First-principles data

## tetragonal AgCu2 (I4/mmm)
DFT (r2SCAN) results
mean interband ε2 from 800 to 2500 nm: 7.3

## orthorhombic Zn5Rh (Immm)
DFT (r2SCAN) results
mean interband ε2 from 800 to 2500 nm: 23

## orthorhombic Co2TaZr (Amm2)
DFT (r2SCAN) results
mean interband ε2 from 800 to 2500 nm: 40